r2SCAN+rVV10 predicts that RuBrF4 (P1, #1) has a Curie temperature of 5.8 K, a mean field temperature of 17 K, a Curie Weiss temperature of -20 K and a magnon bandwidth of 4.4 meV.
DFT (r2SCAN) predicts that V2CrPtN (P4/mmm) has a Curie temperature of 521 K, a mean field temperature of 789 K, a Curie Weiss temperature of -1050 K and a magnon bandwidth of 363 meV.